With r2SCAN+rVV10, we obtain for CdI2-type HfSe2 a vibrational entropy at 50 K of 15.3 J/(mol K), a vibrational entropy at 100 K of 42.9 J/(mol K), a vibrational entropy at 200 K of 85.5 J/(mol K), a vibrational entropy at 298 K of 113.7 J/(mol K), a vibrational entropy at 600 K of 164.7 J/(mol K) and a vibrational entropy at 1000 K of 202.8 J/(mol K). With r2SCAN, we obtain for Pt3Au2Ga2 (space group R-3m) an energy above the convex hull of 108 meV/atom, a cohesive energy per atom of 4.57 eV per atom, a density of states at the Fermi energy of 0.40 per eV per atom, a band value of the electronic specific heat coefficient of 6.65 mJ/(mol K²), a density ρ of 16.05 g cm⁻³ and an E_form (SOC) of -0.319 eV per atom. Calculations on tetragonal Sr2Ba2P2O (space group I4/mmm, No. 139) with r2SCAN+rVV10 yield a constant-volume heat capacity at 50 K of 68.6 J/(mol K), a constant-volume heat capacity at 100 K of 120.4 J/(mol K), a constant-volume heat capacity at 200 K of 154.7 J/(mol K), a constant-volume heat capacity at 298 K of 164.5 J/(mol K), a constant-volume heat capacity at 600 K of 172.2 J/(mol K) and a constant-volume heat capacity at 1000 K of 173.6 J/(mol K). Calculations on SrAg3Co4O12 (space group Im-3) with r2SCAN+U yield an energy above the convex hull of 71 meV/atom, a density of states at the Fermi energy of 0.12 per eV per atom, a band value of the electronic specific heat coefficient of 5.8 mJ/(mol K²) and a density ρ of 6.81 g cm⁻³. Calculations on Fe-substituted Pd5Al (1 of 20 Pd sites) with r2SCAN yield a (V_compound − V_elements)/V_elements of -2.76 %, a formation enthalpy ΔH_f of -0.486 eV/atom and a reaction energy for formation from competing phases of -0.0027 eV/atom. Calculations on orthorhombic ZnHf3O (space group Cmcm, No. 63) with r2SCAN, harmonic, at constant volume yield a harmonic heat capacity C_V at 298 K (r2SCAN) of 114.5 J/(mol K). Calculations on tetragonal LaAsSe (space group I4/mmm, No. 139) with r2SCAN+rVV10 yield an energy above the convex hull of 64 meV/atom, a cohesive energy per atom of 5.08 eV per atom, a density of states at the Fermi energy of 0.14 per eV per atom, a band value of the electronic specific heat coefficient of 1.02 mJ/(mol K²) and a density ρ of 6.45 g cm⁻³. Calculations on hexagonal CoCN2 (space group P63/mmc, No. 194) (-3% (0001) biaxial strain) with PBEsol+DMFT yield an electronic heat capacity coefficient of 4.748 mJ/(mol K²). With PBEsol+DMFT, we obtain for the (100) surface of ThCr2Si2-type TbFe2Ge2 (space group I4/mmm) (4.0 Å film) an electronic heat capacity coefficient of 56.00 mJ/(mol K²). Calculations on monoclinic RuNiCaO6 (space group C2, No. 5) with r2SCAN+U yield a constant-volume heat capacity at 50 K of 22.5 J/(mol K), a constant-volume heat capacity at 100 K of 63.0 J/(mol K), a constant-volume heat capacity at 200 K of 128.7 J/(mol K), a constant-volume heat capacity at 298 K of 167.4 J/(mol K), a constant-volume heat capacity at 600 K of 207.0 J/(mol K) and a constant-volume heat capacity at 1000 K of 217.8 J/(mol K). With PET-MAD, harmonic, at constant volume, on a structure that the potential relaxed and DFT didn't, we obtain for orthorhombic Au3W2P5 (space group Pmn21, No. 31) a harmonic vibrational heat capacity at T = 298 K using a machine-learning force field (MLFF) of 222 J/(mol K). With r2SCAN, we obtain for Dy(HCO2)3 (space group R3m) a constant-volume heat capacity at 50 K of 29 J/(mol K), a constant-volume heat capacity at 100 K of 86 J/(mol K), a constant-volume heat capacity at 200 K of 144 J/(mol K), a constant-volume heat capacity at 298 K of 173 J/(mol K), a constant-volume heat capacity at 600 K of 233 J/(mol K) and a constant-volume heat capacity at 1000 K of 273 J/(mol K). With a learned potential, harmonic, on a structure that the potential relaxed and DFT didn't, we obtain for Ag3CdBeIn3Te8 (space group P-4) an ω_upper/ω_lower of the lowest phonon gap (MLIP, 1 if none) of 1.09, a MLIP zero-point energy E_ZPE of 23.3 meV/atom and a MLIP vibrational entropy S_vib at 298 K of 714 J/(mol K). With r2SCAN, we obtain for YSc2Cu4Ge4 (space group Immm) an energy above the convex hull of 0.0 meV/atom, a cohesive energy per atom of 4.58 eV per atom, a density of states at the Fermi energy of 0.19 per eV per atom, a band value of the electronic specific heat coefficient of 5.0 mJ/(mol K²) and a density ρ of 6.70 g cm⁻³. Calculations on monoclinic Pr3AsS5Cl2 (space group Cc, No. 9) with r2SCAN yield a vibrational entropy at 50 K of 42 J/(mol K), a vibrational entropy at 100 K of 126 J/(mol K), a vibrational entropy at 200 K of 268 J/(mol K), a vibrational entropy at 298 K of 366 J/(mol K), a vibrational entropy at 600 K of 550 J/(mol K) and a vibrational entropy at 1000 K of 689 J/(mol K). With r2SCAN, we obtain for cubic InCu6Sc12 (space group Im-3, No. 204) an energy above the convex hull of 31 meV/atom, a cohesive energy per atom of 4.13 eV per atom, a density of states at the Fermi energy of 0.45 per eV per atom, a band value of the electronic specific heat coefficient of 20.1 mJ/(mol K²) and a density ρ of 4.49 g cm⁻³. With PBEsol+DMFT at 600 K with a fixed double counting, we obtain for η-carbide Co3Mo3C a proportion of states on the magnetic ions at the poorer edge of the DMFT band gap, defined as 0 if the gap is absent or set by a broad band of 0.00 % and an electronic heat capacity coefficient by DMFT of 41.23 mJ/(mol K²). Calculations on cubic PdGe (space group P213, No. 198) (15 GPa) with PBEsol+DMFT yield an electronic heat capacity coefficient of 0.800 mJ/(mol K²). Calculations on rhombohedral Mn3Sb2 (space group R-3m, No. 166) with r2SCAN yield an energy above the convex hull of 89 meV/atom, a cohesive energy per atom of 3.06 eV per atom, a density of states at the Fermi energy of 0.49 per eV per atom, a band value of the electronic specific heat coefficient of 5.75 mJ/(mol K²), a density ρ of 6.94 g cm⁻³ and an E_form (SOC) of -0.104 eV per atom. With r2SCAN, we obtain for tetragonal AgPt2Rh (space group P4/mmm, No. 123) an energy above the convex hull of 45 meV/atom, a cohesive energy per atom of 4.93 eV per atom, a density of states at the Fermi energy of 0.78 per eV per atom, a band value of the electronic specific heat coefficient of 7.36 mJ/(mol K²), a density ρ of 16.16 g cm⁻³ and an E_form (SOC) of -0.003 eV per atom. Calculations on rhombohedral RhYCa3O6 (space group R-3c, No. 167) with r2SCAN yield a vibrational entropy at 50 K of 10 J/(mol K), a vibrational entropy at 100 K of 50 J/(mol K), a vibrational entropy at 200 K of 146 J/(mol K), a vibrational entropy at 298 K of 228 J/(mol K), a vibrational entropy at 600 K of 398 J/(mol K) and a vibrational entropy at 1000 K of 534 J/(mol K). Calculations on TaPt3Zn2 (space group P4/mmm) with r2SCAN yield an energy above the convex hull of 11 meV/atom, a cohesive energy per atom of 5.32 eV per atom, a density of states at the Fermi energy of 0.34 per eV per atom, a band value of the electronic specific heat coefficient of 4.74 mJ/(mol K²), a density ρ of 16.73 g cm⁻³ and an E_form (SOC) of -0.640 eV per atom. With PBEsol+DMFT, we obtain for NiPtH6 (space group R-3) an electronic heat capacity coefficient of 3.104 mJ/(mol K²). Calculations on full-Heusler SnNiRh2 with PBEsol+DMFT yield an electronic heat capacity coefficient of 27.220 mJ/(mol K²).